Ca3La3Pt4 (Amm2); r2SCAN; interband imaginary permittivity ε″ at 3 eV: 11; interband imaginary permittivity ε″ at 5 eV: 7.1
ScPtAu<sub>2</sub> (I4/mmm); r2SCAN; interband imaginary permittivity ε″ at 0.5 eV: 7.3; interband imaginary permittivity ε″ at 0.75 eV: 8.1; interband imaginary permittivity ε″ at 1 eV: 9.6; interband imaginary permittivity ε″ at 1.25 eV: 11; interband imaginary permittivity ε″ at 1.5 eV: 11; interband imaginary permittivity ε″ at 2 eV: 25
Mn<sub>3</sub>Ge (Pmmn); r2SCAN; interband imaginary permittivity ε″ at 3 eV: 16; interband imaginary permittivity ε″ at 5 eV: 11
zinc germanium diarsenide (ZnGeAs<sub>2</sub>) (R3m); r2SCAN; interband imaginary permittivity ε″ at 3 eV: 9.7; interband imaginary permittivity ε″ at 5 eV: 17
ScMnFeSi<sub>2</sub> (I-4m2); r2SCAN; interband imaginary permittivity ε″ at 3 eV: 12; interband imaginary permittivity ε″ at 5 eV: 9.5
La<sub>2</sub>Rh<sub>2</sub>Ir<sub>3</sub>B<sub>4</sub> (Fmmm); r2SCAN; interband imaginary permittivity ε″ at 3 eV: 14; interband imaginary permittivity ε″ at 5 eV: 9.9
Nb<sub>6</sub>AlTe (Pm-3); r2SCAN; interband imaginary permittivity ε″ at 3 eV: 24; interband imaginary permittivity ε″ at 5 eV: 10
HfZrSnC (P6<sub>3</sub>mc); r2SCAN; interband imaginary permittivity ε″ at 3 eV: 15; interband imaginary permittivity ε″ at 5 eV: 12